DFT results

According to r2SCAN meta-GGA, monoclinic Ac2 As3 Li6 P1 [Cm] has a unit cell volume of 484.4 Å³ and a number of formula units Z of 2.

According to r2SCAN meta-GGA, LiH3As2O7 [C2/m] has a unit cell volume of 533.5 Å³ and a number of formula units Z of 4.

According to PET-OMat-S (machine-learned potential), rhombohedral C2 Mo1 N3 Ti4 [R3m] has a cell volume V (hexagonal axes) of 297.8 Å³ and a number of formula units Z of 3.

At the GFN1-xTB (tight binding) level, zinc-blende gallium monophosphide [F$\bar{4}$3m] shows a cell volume V of 180.3 Å³, a number of formula units Z of 4 and a volume per atom of 22.54 Å³.

At the r2SCAN+D4 level, Bi2Ge2AsTe5 [R-3m] shows a unit cell volume (hexagonal axes) of 1790 Å³, a number of atoms in the cell of 60 and a volume per atom of 29.83 Å³.

At the r2SCAN meta-GGA level, orthorhombic Fe1 Ga1 Mn1 [Pnma] shows a cell volume (Z = 4) of 158.4 Å³ and a volume per atom of 13.20 Å³.

According to PET-MAD-S 1.6 (machine-learned potential), cubic P2 S3 Y4 [P$\bar{4}$3m] has a unit cell volume (Z = 1) of 266.2 Å³.

At the r2SCAN+U level, trigonal Ce1 Cs1 Mo2 O8 [P$\bar{3}$m1] shows a cell volume (Z = 1) of 270.8 Å³.